[r2SCAN+rVV10, calibrated] AuNiSn₂ (#164): δ_IS(¹¹⁹Sn) = 1.89 mm/s